When V6O (P-31m) (on the lattice of Fe6O) is calculated with SCAN, the calculated bandgap is 0.00 eV.

We ran r2SCAN+rVV10 on Fe(SCN)₂ (C2/m, no. 12) and found that its sliding energy barrier is 3.38 meV/Å^2.